Calculated properties

* non-crystalline Al0.9Si0.1O1.55: r2SCAN+rVV10 (remark: a learned potential made the glass; this method failed its lab check; its conductivities tend to be low) Allen-Feldman thermal conductivity (600 K) 1.85 W/(m K)
* 2H-barium manganite (space group P63/mmc, No. 194): r2SCAN+U highest mode slope 3.7 cm-1/GPa, highest mode Gruneisen parameter 0.51, least Gruneisen parameter of modes from 50 cm-1 0.18, bulk modulus 92 GPa
* WMgSr2N4 (space group Pmmn, No. 59), holes: HSE06 + spin-orbit coupling highest power factor over relaxation time (300 K) 18 ×10¹⁰ W/(m K² s), highest power factor over relaxation time (600 K) 41 ×10¹⁰ W/(m K² s), highest power factor over relaxation time (900 K) 53 ×10¹⁰ W/(m K² s)
* Na2TiSe3 (space group C2/m): r²SCAN mean electron effective mass 2.60 m_e
* V2O2F3 (space group P-1, No. 2): r2SCAN+U electron mass (at 16° from [1−10]) 1.8 m_e, electron mass (at 25° from [110]) 5.3 m_e, electron mass (at 6° from the normal to the ab plane) 21 m_e
* C15H12CoN6O3 (space group P-1, No. 2): r2SCAN+rVV10 magnetisation 0.087 T
* CoMnSi2 (space group P21, No. 4), (100) facet: r²SCAN surface energy 1.9 J/m2
* Ge4S5Te3 (space group P3m1): MVS density of states within about 0.4 eV of the Fermi level 0.357 states/eV per atom
* Tl3La2NdTe6 (space group C2/m): HSE (remark: 4f levels left out) calculated least direct gap 2.02 eV
* Ca2Rh2Al (space group Immm): r²SCAN net magnetic moment 0.0 μB/atom
* Ag2La5C2 (space group Pbam, No. 55): r²SCAN states at the Fermi level 0.77 per eV per atom
* wurtzite AlN (space group P63mc), Be on Al's site next to S on N's site: r²SCAN binding energy (positive if they attract) (Be_Al(0) + S_N(+1) → Be_Al–S_N(+1)) 0.78 eV, binding energy (positive if they attract) (Be_Al(-1) + S_N(+1) → Be_Al–S_N(0)) 1.47 eV
* AlGa2InO6 (space group Pna21, No. 33): MPB, on r2SCAN with the gap of HSE06 least pitch of two waveguides at 450 nm 963 nm
* CaCu5-type Co5Y: r²SCAN magnetisation 1.12 T; vs experiment: saturation magnetisation 1.06 T (CaCu5 type, 298 K)
* RuNi3Y4 (space group P4/mmm, No. 123): r²SCAN volume 19 Å³/atom
* AlZn5Ag6 (space group Cmmm, No. 65): r²SCAN field gradient Vzz (Al) -0.17 ×10²¹ V/m², field gradient's asymmetry (Al) 0.67, quadrupole coupling size (Al) 0.605 MHz, highest NQR line (Al) 0.169 MHz